Formula	Symmetry	Case	Method	Remark	Result
Sc₄IrZnGa₂	R-3m	-	r2SCAN meta-GGA	-	volume 18.0 Å³/atom
CaSnN₂	R-3m	at a temperature of 600 K	r2SCAN meta-GGA	-	lattice thermal conductivity 7.6 W/(m K); isotopically pure lattice thermal conductivity 7.7 W/(m K); lattice thermal conductivity in 100 nm grains 5.8 W/(m K); lattice thermal diffusivity 2.5 mm²/s; isochoric heat capacity 2.98 MJ/(m³ K); heat capacity weighted anharmonic linewidth percent of frequency 4.0
BaAgIn₂Pb	I4mm	-	r2SCAN meta-GGA	-	states at the Fermi level per eV per atom of its element (Ba 5d) 0.25; states at the Fermi level per eV per atom of its element (Ag 4d) 0.038; states at the Fermi level per eV per atom of its element (In 5s) 0.070; states at the Fermi level per eV per atom of its element (In 5p) 0.23; states at the Fermi level per eV per atom of its element (Pb 6s) 0.008; states at the Fermi level per eV per atom of its element (Pb 6p) 0.31
beta-RuP₄	P-1	n-type carriers	r2SCAN with spin–orbit coupling	The undoped crystal's own electrons and holes change the coefficient by 10 μV/K or more up to 10¹⁸ per cm³ at 900 K, and the second set's often at heavier doping and lower temperature too. Those values hang on the gap, and on giving electrons and holes the same relaxation time. r2SCAN usually makes a gap too narrow. HSE06 gives these bands a gap of 1.92 eV	highest power factor over relaxation time (300 K) 14 ×10¹⁰ W/(m K² s); highest power factor over relaxation time (600 K) 34 ×10¹⁰ W/(m K² s); highest power factor over relaxation time (900 K) 49 ×10¹⁰ W/(m K² s)
TlCuFeF₆	C2	-	r2SCAN+U	-	net magnetic moment 0.00 μB/atom
CsSrAsBr6	P312	-	r2SCAN+rVV10	-	distance to the next valence band 0.38 eV
ZrTi₄Ga₂	Cmmm	-	r2SCAN meta-GGA	The state that began with all its spins parallel has lost its moments, and lies 21 meV per spin above this order in r2SCAN, which is far less than parallel spins do in the model. So its spins don't follow the model, and none of these values can be relied on	Neel temperature 249 K; mean field temperature 397 K; magnon bandwidth 430 meV; fastest magnon speed 53 km/s; slowest magnon speed 41 km/s
Ba₂MgAsP	Cmc2₁	-	r2SCAN+rVV10	-	rms displacement along one axis at 0 K (Ba) 0.041 Å; rms displacement along one axis at 0 K (Mg) 0.060 Å; rms displacement along one axis at 0 K (As) 0.044 Å; rms displacement along one axis at 0 K (P) 0.055 Å